[DFT-r2SCAN] Fr₂OsO₂F₄ (C2/m): distance to the next valence band = 2.21 eV